Computed values

monoclinic SnHf3Se3S5 in Cm, no. 8 was studied in DFT (PBE) (remark: doubtful: it includes the strain energy of another functional's geometry), where its E_mix (ref. Sn4Se3S5 and Hf4Se3S5, both Cm) equals 53.32 meV per atom.